Y2Pt5Si2 (space group P4/mmm) by vdW-DF3-opt2 → unit-cell volume (9 atoms) 153.7 Å³
Y2MnBBi (space group P-1) by r2SCAN+rVV10 → unit-cell volume 225.4 Å³, number of formula units Z 2, volume per atom 22.54 Å³
NiNbS4 (space group P-6m2) by PBE+D3(BJ) → unit-cell volume (6 atoms) 105.7 Å³
Ti3GaN (space group P4/mbm) by DFT-r2SCAN → unit-cell volume 136.6 Å³, number of formula units Z 2, volume per atom 13.66 Å³
Ba2MgSO6 (space group Fm-3m) by DFT-PBEsol → unit-cell volume (40 atoms) 474.4 Å³, volume per atom 11.86 Å³
Cd4NiO5 (space group R-3m) by r2SCAN+U → unit-cell volume (hexagonal axes) 366.0 Å³, number of formula units Z 3
Cs2Co2O5 (space group C2) by r2SCAN+U → unit-cell volume (Z = 4) 749.5 Å³
Ag (space group Fm-3m) by r2SCANh → unit-cell volume 69.36 Å³, number of atoms in the cell 4, volume per atom 17.34 Å³